Simulation summary

SrBe2AsP (No. 107); DFT (r2SCAN); field gradient Vzz (P) -1.28 ×10²¹ V/m²; field gradient's asymmetry (P) 0.00